| Formula | Space group | Theory | Remark | Result |
|---|---|---|---|---|
| InTiTaO6 | #149 | r²SCAN | - | unit-cell volume (9 atoms) 104.7 Å³; volume per atom 11.63 Å³ |
| V5MoNi2 | P-4m2 | PET-OMat-S (machine-learned potential) | - | cell volume (8 atoms) 103.9 Å³; volume per atom 12.99 Å³ |
| Ca4TeSBr2 | P2/m | r²SCAN | - | unit cell volume 218.6 Å³; number of atoms in the cell 8 |
| 1T-tin disulfide | - | PBE+D3(BJ) | - | unit-cell volume (3 atoms) 67.70 Å³; volume per atom 22.57 Å³ |
| BaAlSn | #187 | r²SCAN | - | volume of the unit cell 97.53 Å³; number of atoms in the cell 3 |
| magnesium zirconate (MgZrO3) | #167 | TM | - | volume of the conventional unit cell (hexagonal axes, Z = 6) 362.7 Å³; volume per atom 12.09 Å³ |
| PbPdSi(P2O7)2 | P21/m | r2SCAN+rVV10 | - | volume of the conventional unit cell 490.6 Å³; number of formula units Z 2 |
| CsIn4Bi3 | #123 | r2SCAN+rVV10 | - | cell volume V 279.3 Å³; number of atoms in the cell 8; volume per atom 34.91 Å³ |
| AgCo2Al3 | #123 | HISS | - | unit-cell volume 76.79 Å³; number of atoms in the cell 6 |
| In3Al2P2As3 | #160 | PBEsol0 | - | unit cell volume (hexagonal axes) 732.6 Å³; number of formula units Z 3; volume per atom 24.42 Å³ |
| Na3Pb2La3Se8 | #21 | r²SCAN | - | conventional cell volume 918.1 Å³; number of atoms in the cell 32 |
| CoRu4Rh3 | #187 | r²SCAN | - | unit cell volume (Z = 1) 106.6 Å³ |
| In8TeS3Se4 | P3m1 | r2SCAN+D3(BJ) | - | conventional cell volume 466.5 Å³; number of formula units Z 1 |
| TaSnSSe3 | #156 | r2SCAN+rVV10 | - | cell volume 138.4 Å³; number of formula units Z 1; volume per atom 23.06 Å³ |
| ScIn2Ga3N6 | #157 | MACE-MPA-0 (machine-learned potential) | - | unit-cell volume (Z = 1) 162.7 Å³ |
| Cs2KTlCl6 | #225 | HSE06 | - | volume of the conventional unit cell 1398 Å³; number of atoms in the cell 40 |
| Cs2HfO3 | #64 | HSE06 | - | unit cell volume 1211 Å³; number of formula units Z 8; volume per atom 25.22 Å³ |
| ZrRhCo4 | F-43m | HSE06 | - | volume of the conventional unit cell (Z = 4) 323.2 Å³ |
| BaCd2Sb2 | P-3m1 | r²SCAN | - | conventional cell volume 163.9 Å³; number of atoms in the cell 5 |
| tetragonal STO | #140 | rigid-ion Morse (force field) | doubtful | volume of the conventional unit cell 241.4 Å³; number of atoms in the cell 20 |
| TiV2Mn | #71 | r²SCAN | - | cell volume V (Z = 2) 105.4 Å³ |
| CsFeF6 | #166 | r²SCAN | - | cell volume (hexagonal axes, 24 atoms) 407.2 Å³ |
| WVS2Se2 | #156 | PBE+D3(BJ) | - | cell volume (Z = 1) 109.5 Å³ |
| BaPd2Sb2 | P4/mmm | rev-vdW-DF2 | - | conventional cell volume 132.7 Å³; number of atoms in the cell 5 |
| NiCN2 | Cmcm | PBEsol | - | unit cell volume (16 atoms) 147.6 Å³ |
| CdZnO2 | #65 | BLYP+D3 | - | unit cell volume 243.1 Å³; number of formula units Z 4; volume per atom 15.19 Å³ |
| La6Ir2Pt | #162 | PBEsol | - | volume of the unit cell 292.1 Å³; number of formula units Z 1 |
| LiSc | #123 | PBE | - | unit cell volume (2 atoms) 44.69 Å³ |
| GeHfO4 | #216 | PBEsol | - | unit cell volume 617.1 Å³; number of atoms in the cell 24; volume per atom 25.71 Å³ |
| Ta | Im-3m | PBEsol | - | cell volume 35.43 Å³; number of atoms in the cell 2; volume per atom 17.71 Å³ |
| Ca3LaCr2O8 | #38 | PBE+U | - | volume of the conventional unit cell 353.1 Å³; number of atoms in the cell 28 |
| CdZn2S3 | #9 | r2SCANh | - | unit cell volume (Z = 4) 511.4 Å³; volume per atom 21.31 Å³ |